DFT results

With r²SCAN, we obtain for In6 La1 Y2 (P6/mmm) a cell volume of 236.0 Å³, a number of atoms in the cell of 9 and a volume per atom of 26.23 Å³. With GGA-PBEsol, we obtain for Ag2 Li1 Sb1 (P6_3/mmc) a unit cell volume of 155.8 Å³ and a number of formula units Z of 2. With MACE-MPA-0 (machine-learned potential), we obtain for Ge4 Mg3 O12 Zn1 (C2) a cell volume V of 456.4 Å³, a number of formula units Z of 2 and a volume per atom of 11.41 Å³. Calculations on LaIrGa5 (P4/mmm) with r²SCAN yield a volume of the conventional unit cell of 136.5 Å³, a number of formula units Z of 1 and a volume per atom of 19.50 Å³. Calculations on La2GeBr2 (R-3m) with optB88-vdW yield a unit-cell volume (hexagonal axes) of 508.2 Å³, a number of formula units Z of 3 and a volume per atom of 33.88 Å³. Calculations on Ag1 Cd1 In1 Se3 (Cm) with r²SCAN yield a conventional cell volume (12 atoms) of 340.6 Å³. With HSE, we obtain for Se5 Sn1 Zn4 (Imm2) a unit cell volume (Z = 2) of 511.4 Å³. With r²SCAN, we obtain for Ca1 Cs1 F7 Hf1 (Pbcm) a unit cell volume (40 atoms) of 685.6 Å³. With GGA-PBE, we obtain for Na2 O4 Se1 (Fddd) a cell volume V (56 atoms) of 830.0 Å³ and a volume per atom of 14.82 Å³. With r²SCAN, we obtain for Ge4 Hf1 Ta2 Y2 (P4_1) a cell volume of 690.1 Å³ and a number of formula units Z of 4. With GGA-PBEsol, we obtain for Li3ScBi2 (P-3m1) a cell volume V (6 atoms) of 122.9 Å³ and a volume per atom of 20.49 Å³. With HSE, we obtain for O12 Te2 Ti3 (R-3) a unit-cell volume (hexagonal axes, Z = 6) of 1685 Å³. With r²SCAN+rVV10, we obtain for PbSnNb2S4 (P-3m1) a cell volume of 170.2 Å³ and a number of atoms in the cell of 8. Calculations on Be1 Mg1 Se2 (Pna2_1) with r²SCAN yield a unit-cell volume of 342.1 Å³ and a number of formula units Z of 4. With r²SCAN, we obtain for Ca3LaPt8 (P3m1) a unit cell volume of 229.7 Å³, a number of formula units Z of 1 and a volume per atom of 19.14 Å³. Calculations on Au2 Mn1 (I4/mmm) with LDA yield a volume of the conventional unit cell (6 atoms) of 93.03 Å³. Calculations on C3 Ta2 Ti1 V1 (R3m) with r²SCAN yield a unit cell volume (hexagonal axes) of 243.3 Å³ and a number of formula units Z of 3. With r²SCAN+rVV10, we obtain for Te1 Zn1 (P6_222) a cell volume V of 152.9 Å³ and a number of formula units Z of 3. With GGA-PBEsol, we obtain for Ag1 Au2 Sn3 (R-3c) a unit cell volume (hexagonal axes) of 810.5 Å³, a number of atoms in the cell of 36 and a volume per atom of 22.51 Å³. Calculations on Ba2 Ge1 Mg3 (R-3m) with HSE yield a unit-cell volume (hexagonal axes) of 542.2 Å³ and a number of atoms in the cell of 18. Calculations on Cd4 Rh1 (Im-3m) with r²SCAN yield a volume of the unit cell of 238.1 Å³ and a number of formula units Z of 2. Calculations on N1 O3 W1 Y1 (Pc) with r²SCAN+rVV10 yield a volume of the conventional unit cell (12 atoms) of 147.0 Å³. With r²SCAN, we obtain for Au1 B1 Pd4 (C2/c) a unit-cell volume of 342.5 Å³ and a number of atoms in the cell of 24. Calculations on L12 FeNi3 (Pm-3m) with EAM (force field) yield a unit cell volume of 41.46 Å³, a number of atoms in the cell of 4 and a volume per atom of 10.37 Å³.